In experiments on GaN (P63mc), the cohesive energy is 4.48 eV per atom.
Q: What does diffusion Monte Carlo on cohesion (with LDA's fixed nodes) give for GaN?
A: The DMC cohesive energy is 4.71 eV atom⁻¹.